[r2SCAN+rVV10] Sn (100)/rock salt-structured TaN (001): contact angle = 0 degrees, spacing = 2.71 Å